| Formula | Symmetry | Case | measured | Functional | Remark | Result |
|---|---|---|---|---|---|---|
| La3Co3Bi (0001) surface | #176 | 6.3 Å thick | - | PBEsol+DMFT | - | Sommerfeld parameter γ 24.115 mJ/(mol K²) |
| PtGeTe | P213 | - | - | r2SCAN | - | vibrational entropy at 50 K 9.6 J/(mol K); vibrational entropy at 100 K 34.8 J/(mol K); vibrational entropy at 200 K 76.2 J/(mol K); vibrational entropy at 298 K 104.1 J/(mol K); vibrational entropy at 600 K 154.8 J/(mol K); vibrational entropy at 1000 K 192.9 J/(mol K) |
| BaSrFe4O8 | #162 | - | - | r2SCAN+U | - | CV at 50 K 66 J/(mol K); CV at 100 K 141 J/(mol K); CV at 200 K 230 J/(mol K); CV at 298 K 276 J/(mol K); CV at 600 K 326 J/(mol K); CV at 1000 K 340 J/(mol K) |
| a-HfLaSiBaOxNy (Hf:La:Si:Ba = 58:28:8:6, O:N = 86:14) | - | - | - | r2SCAN+rVV10 | a learned potential made the glass | vibrational entropy at 300 K 2.68 k_B per atom; phonon zero-point energy 64.2 meV atom⁻¹ |
| ScIrCoGe | #216 | - | - | PBEsol+DMFT | - | Sommerfeld parameter γ 33.916 mJ/(mol K²) |
| BaPdPtAl2 | #129 | - | - | r2SCAN | - | energy above hull (E_hull) 71 meV atom⁻¹; cohesive energy Ec 4.65 eV atom⁻¹; total density of states (TDOS) at EF 0.56 per eV per atom; γ_bare 6.60 mJ/(mol K²); crystallographic density Dx 7.75 g/cm^3; SOC-corrected formation energy -0.841 eV atom⁻¹ |
| PdS2Cl2 | C2/m | - | - | PBEsol+DMFT | - | Sommerfeld parameter γ 1.515 mJ/(mol K²) |
| Ti2Pd2Sn (10-11) surface | #166 | 11.1 Å thick | - | PBEsol+DMFT | - | Sommerfeld parameter γ 29.015 mJ/(mol K²) |
| Y3Mg3ZnGa2 | #189 | - | - | r2SCAN | - | energy above hull (E_hull) 0.0 meV atom⁻¹; cohesive energy Ec 3.26 eV atom⁻¹; total density of states (TDOS) at EF 0.39 per eV per atom; γ_bare 8.28 mJ/(mol K²); crystallographic density Dx 4.48 g/cm^3 |
| Y3MgIn4Te8 | R-3m | - | - | r2SCAN+rVV10 | - | energy above hull (E_hull) 53 meV atom⁻¹; cohesive energy Ec 3.84 eV atom⁻¹; total density of states (TDOS) at EF 0.21 per eV per atom; γ_bare 8.0 mJ/(mol K²); crystallographic density Dx 5.77 g/cm^3; SOC-corrected formation energy -0.995 eV atom⁻¹ |
| In2Sn | R-3m | - | - | r2SCAN | - | cohesive energy Ec 2.66 eV atom⁻¹; total density of states (TDOS) at EF 0.39 per eV per atom; γ_bare 2.76 mJ/(mol K²); crystallographic density Dx 7.12 g/cm^3; SOC-corrected formation energy 0.029 eV atom⁻¹ |
| Mo | Im-3m | -0.8% biaxial strain in the (111) plane | unstrained Mo (Im-3m): Sommerfeld coefficient 1.83 mJ/(mol K²) | PBEsol+DMFT | - | Sommerfeld parameter γ 1.514 mJ/(mol K²) |